{"compound": "HgBeTe2", "space_group": "I-42d, No. 122", "method": "r2SCAN+rVV10", "asymmetry parameter of the electric field gradient at Be": 0.00, "modulus of the beryllium nuclear quadrupole coupling e²Qq/h [MHz]": 0.055, "highest zero-field quadrupole resonance frequency of the Be nuclei [MHz]": 0.027, "Vzz at the Te nucleus [×10²¹ V/m²]": -8.28, "asymmetry parameter of the electric field gradient at Te": 0.26}
{"compound": "NiRhPtZn", "space_group": "I-4m2, No. 119", "method": "r2SCAN meta-GGA", "⟨V_Bader⟩(Ni) [Å^3]": 10.3, "⟨V_Bader⟩(Rh) [Å^3]": 15.1, "⟨V_Bader⟩(Pt) [Å^3]": 17.6, "⟨V_Bader⟩(Zn) [Å^3]": 10.0}
{"compound": "CdHg3Se3Te", "space_group": "R3m, No. 160", "method": "DFT (PBEsol)", "single-crystal elastic constant C44 [GPa]": 12.09, "Poisson's ratio (Voigt–Reuss–Hill average)": 0.368, "vL (polycrystal) [km/s]": 2.996, "polycrystalline shear wave velocity [km/s]": 1.369, "θD from elastic constants [K]": 147.7}
{"compound": "VCoSi", "space_group": "Pnma, No. 62", "system": "+3% (010) biaxial strain, out-of-plane dimension fixed", "method": "r2SCAN meta-GGA", "electronic DOS in a window of about ±0.4 eV centered on the Fermi energy [states/eV per atom]": 0.686, "mean in-plane stress σ∥ (positive = tensile) [GPa]": 13.46}
{"compound": "Y4Mg3Fe2", "space_group": "P2/m, No. 10", "method": "r2SCAN meta-GGA", "Fermi-level density of states [per eV per atom]": 0.75}
{"compound": "Li2V(PO4)F2", "space_group": "Pna21, No. 33", "method": "r2SCAN+U", "remark": "the magnetic order is undecided", "total magnetic moment per atom [μB/atom]": 0.20}
{"compound": "TiSnS3", "space_group": "Pnma, No. 62", "system": "(100) face, terminated by Sn over S, S, Ti and S", "method": "r2SCAN+rVV10", "outward displacement of the outermost Sn atoms relative to the slab centre [Å]": -0.04}
{"compound": "Hg2TcF5", "space_group": "C2/m, No. 12", "method": "r2SCAN+rVV10", "DOS(EF) (with SOC) [per eV per atom]": 0.11}